Q: What does r2SCAN+rVV10 give for Au(111) on Nb2C(01−12) (anti-CdI2 structure)?
A: The work of separation is 3.29 J/m², the work of adhesion (at most twice the metal's surface energy) is 2.45 J/m², the contact angle is 0 degrees and the spacing is 1.92 Å.

Q: What does r2SCAN+rVV10 give for the Sc2Si2O7(111)/Rh(111) interface (remark: this method failed a lab check: a work of adhesion's change between two substrates)?
A: The work of separation is 0.99 J/m², the work of adhesion (at most twice the metal's surface energy) is 0.99 J/m² and the contact angle is 129 degrees.

Q: What does r2SCAN+rVV10 give for P63/mmc LiO(0001) on P63mc BeO(0001)A?
A: The work of separation is 1.58 J/m², the shortest distance across is 1.80 Å and the interface dipole is -1.45 eV.

Task: estimate the r2SCAN+rVV10 result for orthorhombic ZnSiN2(010)/monoclinic BiVO4(010).
Answer: work of separation 2.15 J/m², shortest distance across 1.67 Å and interface dipole -0.447 eV

Q: What does r2SCAN+rVV10 give for tetragonal CoPt(101)/tetragonal CoSn2(110)?
A: The work of separation is 2.74 J/m², the shortest distance across is 2.59 Å and the contact potential is 0.64 eV.

Task: estimate the r2SCAN+rVV10 result for trirutile MgSb2O6(100)/cubic BaZrO3(100).
Answer: work of separation 1.38 J/m², shortest distance across 1.89 Å and interface dipole 1.93 eV

Q: What does r2SCAN+rVV10 give for fcc Co(111)/chalcopyrite CuBS2(103) (remark: this method failed a lab check: work of separation)?
A: The work of separation is 1.83 J/m².

Q: What does r2SCAN+rVV10 give for Pm-3m YAg(110) on Pbcn Mo2C(010)?
A: The work of separation is 3.71 J/m², the shortest distance across is 2.31 Å and the contact potential is -0.99 eV.

Q: What does r2SCAN+rVV10 give for Fm-3m Li2Se(111) on Fd-3m Ge(111)?
A: The work of separation is 0.583 J/m², the shortest distance across is 2.98 Å and the interface dipole is -1.18 eV.

Task: estimate the r2SCAN+rVV10 result for CsCl-type HoHg(110)/monoclinic Co2Al9(001).
Answer: work of separation 2.32 J/m², shortest distance across 2.54 Å and contact potential -0.620 eV

Q: What does r2SCAN+rVV10 give for I4/mmm MoSi2(101) on Fm-3m Co(111)?
A: The work of separation is 4.19 J/m², the shortest distance across is 2.18 Å and the contact potential is -0.0931 eV.

Q: What does r2SCAN+rVV10 give for fcc Au(100)/tetragonal Zr2Si(001)?
A: The work of separation is 4.25 J/m², the shortest distance across is 2.82 Å and the contact potential is 1.07 eV.

Task: estimate the r2SCAN+rVV10 result for hexagonal BeO(11-20)/tetragonal CuAlS2(101).
Answer: work of separation 0.348 J/m², shortest distance across 1.85 Å and interface dipole -2.12 eV

Q: What does r2SCAN+rVV10 give for tetragonal CuInSe2(101)/β-SiB3(010)?
A: The work of separation is 1.94 J/m², the shortest distance across is 2.07 Å and the interface dipole is -0.801 eV.

Q: What does r2SCAN+rVV10 give for antifluorite Li2O(111)/cubic KMgF3(100)?
A: The work of separation is 0.816 J/m², the shortest distance across is 1.90 Å and the interface dipole is -1.02 eV.

Q: What does r2SCAN+rVV10 give for P42/mnm IrO2(100) on P-421c Pd4S(100)?
A: The work of separation is 2.23 J/m², the shortest distance across is 1.99 Å and the contact potential is 1.32 eV.

Q: What does r2SCAN+rVV10 give for Pm-3m ScAl3(100) on P63/mmc GaS(0001) (remark: this method failed a lab check: work of separation)?
A: The work of separation is 0.403 J/m².

Q: What does r2SCAN+rVV10 give for the GaN(11−20)/Au(001) interface (remark: this method failed its lab check)?
A: The work of separation is 1.46 J/m², the work of adhesion (at most twice the metal's surface energy) is 1.46 J/m² and the contact angle is 87 degrees.

Q: What does r2SCAN+rVV10 give for cubic YP(100)/rock-salt NdSb(100)?
A: The work of separation is 0.701 J/m², the shortest distance across is 3.05 Å and the contact potential is 0.0608 eV.

Task: estimate the r2SCAN+rVV10 result for cubic ZrN(100)/orthorhombic YCuS2(100) (remark: this method failed a lab check: work of separation).
Answer: work of separation 0.80 J/m²

Task: estimate the r2SCAN+rVV10 result for R-3m RbHoSe2(10-11) on I-42d AgGaS2(110).
Answer: work of separation 0.44 J/m², shortest distance across 2.43 Å and interface dipole -1.99 eV

Q: What does r2SCAN+rVV10 give for I-42m V3S(110) on P21/c Pt5Se4(001)?
A: The work of separation is 2.16 J/m², the shortest distance across is 2.50 Å and the contact potential is -1.80 eV.

Task: estimate the r2SCAN+rVV10 result for cubic MgAl2O4(110)/fluorite CaF2(110).
Answer: work of separation 1.19 J/m², shortest distance across 1.81 Å and interface dipole 1.17 eV

Q: What does r2SCAN+rVV10 give for Fm-3m Pd(100) on Pm-3m NiAl(110)?
A: The work of separation is 4.17 J/m², the shortest distance across is 2.52 Å and the contact potential is 0.27 eV.

Q: What does r2SCAN+rVV10 give for body-centered tetragonal In(110)/cubic YMg(100)?
A: The work of separation is 2.25 J/m², the shortest distance across is 3.07 Å and the contact potential is 1.06 eV.

Q: What does r2SCAN+rVV10 give for orthorhombic IrSi(101)/orthorhombic BiF3(010) (remark: this method failed a lab check: work of separation)?
A: The work of separation is 0.915 J/m².

Task: estimate the r2SCAN+rVV10 result for hexagonal NbSe2(0001)/hexagonal BN(0001) (remark: this method failed a lab check: work of separation).
Answer: work of separation 0.344 J/m²

Task: estimate the r2SCAN+rVV10 result for cubic RbCl(100)/cubic KCl(100).
Answer: work of separation 0.387 J/m², shortest distance across 3.18 Å and interface dipole -0.150 eV

Q: What does r2SCAN+rVV10 give for Pm-3m SrHg(100) on Fm-3m TiN(100)?
A: The work of separation is 0.969 J/m², the shortest distance across is 2.48 Å and the contact potential is 1.10 eV.

Q: What does r2SCAN+rVV10 give for fcc Al(111)/cubic TbHg(110)?
A: The work of separation is 1.97 J/m², the shortest distance across is 2.73 Å and the contact potential is 0.34 eV.

Q: What does r2SCAN+rVV10 give for Cmcm Nb2B3(010) on I4/mcm Fe2B(001)?
A: The work of separation is 4.90 J/m², the shortest distance across is 1.85 Å and the contact potential is -1.31 eV.

Q: What does r2SCAN+rVV10 give for cubic HfN(100)/triclinic In4Sn3O12(01-1) (remark: this method failed a lab check: work of separation)?
A: The work of separation is 3.42 J/m².